formula; symmetry; functional; result
monoclinic Ca2 K3 Pa1 Se6; #12; r2SCAN+rVV10; "Bader volume averaged over K sites 21.5 Å^3; Bader volume averaged over Ca sites 14.0 Å^3; Bader volume averaged over Pa sites 20.0 Å^3; Bader volume averaged over Se sites 39.7 Å^3"
Ag2TiGeO5; Cmc21; r²SCAN; "Bader volume averaged over Ag sites 18.1 Å^3; Bader volume averaged over Ti sites 7.0 Å^3; Bader volume averaged over Ge sites 6.9 Å^3; Bader volume averaged over O sites 12.5 Å^3"
monoclinic Co1 Ir2 Ni4; #12; r²SCAN; "Bader volume averaged over Co sites 9.6 Å^3; Bader volume averaged over Ni sites 10.4 Å^3; Bader volume averaged over Ir sites 15.9 Å^3"
LaScNi2P2; P-3m1; r²SCAN; "Bader volume averaged over La sites 20.8 Å^3; Bader volume averaged over Sc sites 10.4 Å^3; Bader volume averaged over Ni sites 14.4 Å^3; Bader volume averaged over P sites 20.2 Å^3"
hexagonal C2 Ga1 Nb3; #194; r²SCAN; "Bader volume averaged over Nb sites 12.8 Å^3; Bader volume averaged over Ga sites 19.1 Å^3; Bader volume averaged over C sites 11.3 Å^3"
triclinic Ru2 Zr13; #2; r²SCAN; "Bader volume averaged over Zr sites 21.3 Å^3; Bader volume averaged over Ru sites 27.7 Å^3"
tetragonal Ag1 Al3 Ca2 Ga4; #115; r²SCAN; "Bader volume averaged over Ca sites 14.8 Å^3; Bader volume averaged over Ag sites 23.1 Å^3; Bader volume averaged over Ga sites 26.9 Å^3; Bader volume averaged over Al sites 13.6 Å^3"
tetragonal Co4 Zn1 Zr5; #123; r²SCAN; "Bader volume averaged over Zr sites 14.9 Å^3; Bader volume averaged over Co sites 18.8 Å^3; Bader volume averaged over Zn sites 19.5 Å^3"
monoclinic B6 Fe3 Tb4; #12; r²SCAN; "Bader volume averaged over Tb sites 18.4 Å^3; Bader volume averaged over Fe sites 18.5 Å^3; Bader volume averaged over B sites 8.6 Å^3"
hexagonal B6 Ba2 F1 Na3 O12; #176; r²SCAN; "Bader volume averaged over Na sites 8.5 Å^3; Bader volume averaged over Ba sites 23.7 Å^3; Bader volume averaged over B sites 1.6 Å^3; Bader volume averaged over O sites 16.4 Å^3; Bader volume averaged over F sites 15.7 Å^3"
monoclinic C10H10BaO8S2; #15; r2SCAN+rVV10; "Bader volume averaged over Ba sites 24.0 Å^3; Bader volume averaged over H sites 4.3 Å^3; Bader volume averaged over C sites 10.7 Å^3; Bader volume averaged over O sites 16.7 Å^3; Bader volume averaged over S sites 5.0 Å^3"
triclinic Fr4 O7 Pd1 Si2; #2; r²SCAN; "Bader volume averaged over Fr sites 39.8 Å^3; Bader volume averaged over Pd sites 21.5 Å^3; Bader volume averaged over Si sites 2.9 Å^3; Bader volume averaged over O sites 17.3 Å^3"
orthorhombic Fe2 Pt6 V1; #69; r²SCAN; "Bader volume averaged over V sites 8.9 Å^3; Bader volume averaged over Fe sites 9.7 Å^3; Bader volume averaged over Pt sites 16.9 Å^3"
triclinic P1 S1 Se3 Y1; #2; r2SCAN+rVV10; "Bader volume averaged over Y sites 15.2 Å^3; Bader volume averaged over P sites 13.6 Å^3; Bader volume averaged over Se sites 33.8 Å^3; Bader volume averaged over S sites 29.0 Å^3"
BaCu3Zn9; C2/m; r²SCAN; "Bader volume averaged over Ba sites 23.8 Å^3; Bader volume averaged over Cu sites 14.5 Å^3; Bader volume averaged over Zn sites 15.5 Å^3"
rhombohedral Li2 Nb1 O6 Ta1; #146; r²SCAN; "Bader volume averaged over Li sites 3.1 Å^3; Bader volume averaged over Ta sites 9.1 Å^3; Bader volume averaged over Nb sites 9.0 Å^3; Bader volume averaged over O sites 13.5 Å^3"
RhPt2Cu; P4/mmm; r²SCAN; "Bader volume averaged over Rh sites 13.9 Å^3; Bader volume averaged over Pt sites 16.1 Å^3; Bader volume averaged over Cu sites 9.9 Å^3"
monoclinic Cu1 Pa1 S4 Tl1; #11; r²SCAN; "Bader volume averaged over Tl sites 30.2 Å^3; Bader volume averaged over Cu sites 12.2 Å^3; Bader volume averaged over Pa sites 18.2 Å^3; Bader volume averaged over S sites 24.5 Å^3"
monoclinic I8 K2 Pb3; #12; r2SCAN+rVV10; "Bader volume averaged over K sites 23.0 Å^3; Bader volume averaged over Pb sites 26.8 Å^3; Bader volume averaged over I sites 54.4 Å^3"
monoclinic Bi1 Mg4 Sn2; #11; r²SCAN; "Bader volume averaged over Mg sites 8.9 Å^3; Bader volume averaged over Sn sites 46.3 Å^3; Bader volume averaged over Bi sites 45.0 Å^3"
orthorhombic Ga4 Sc2 Zn3; #64; r²SCAN; "Bader volume averaged over Sc sites 12.6 Å^3; Bader volume averaged over Zn sites 16.1 Å^3; Bader volume averaged over Ga sites 19.3 Å^3"
AsI3F6; P-1; r2SCAN+rVV10; "Bader volume averaged over As sites 5.0 Å^3; Bader volume averaged over I sites 40.0 Å^3; Bader volume averaged over F sites 15.2 Å^3"
monoclinic C4 Ti2 V3; #12; r²SCAN; "Bader volume averaged over Ti sites 10.1 Å^3; Bader volume averaged over V sites 8.8 Å^3; Bader volume averaged over C sites 11.4 Å^3"
CrPd5Bi; P4/mmm; r²SCAN; "Bader volume averaged over Cr sites 10.9 Å^3; Bader volume averaged over Pd sites 17.5 Å^3; Bader volume averaged over Bi sites 22.1 Å^3"
LuRuO4; P21/c; r²SCAN; "Bader volume averaged over Lu sites 11.7 Å^3; Bader volume averaged over Ru sites 9.9 Å^3; Bader volume averaged over O sites 12.0 Å^3"
Rb3Ni2Cl8; C2; r2SCAN+U+rVV10; "Bader volume averaged over Rb sites 27.7 Å^3; Bader volume averaged over Ni sites 11.9 Å^3; Bader volume averaged over Cl sites 32.6 Å^3"
tetragonal Ba2 Se4 Zr1; #139; r2SCAN+rVV10; "Bader volume averaged over Ba sites 29.1 Å^3; Bader volume averaged over Zr sites 12.7 Å^3; Bader volume averaged over Se sites 37.0 Å^3"
monoclinic As3 Li1 Si2; #9; r²SCAN; "Bader volume averaged over Li sites 3.5 Å^3; Bader volume averaged over Si sites 14.2 Å^3; Bader volume averaged over As sites 32.1 Å^3"
orthorhombic lead sulfate; #62; r²SCAN; "Bader volume averaged over Pb sites 21.4 Å^3; Bader volume averaged over S sites 3.5 Å^3; Bader volume averaged over O sites 15.6 Å^3"
orthorhombic Cu1 O3 Pb1 Y1; #63; r²SCAN; "Bader volume averaged over Pb sites 24.0 Å^3; Bader volume averaged over Y sites 12.5 Å^3; Bader volume averaged over Cu sites 15.9 Å^3; Bader volume averaged over O sites 14.9 Å^3"
Ni2CuSi4; R-3m; r²SCAN; "Bader volume averaged over Ni sites 13.1 Å^3; Bader volume averaged over Cu sites 13.2 Å^3; Bader volume averaged over Si sites 13.2 Å^3"
monoclinic Ag2 Ga3 Mg4; #12; r²SCAN; "Bader volume averaged over Mg sites 6.6 Å^3; Bader volume averaged over Ag sites 28.4 Å^3; Bader volume averaged over Ga sites 27.0 Å^3"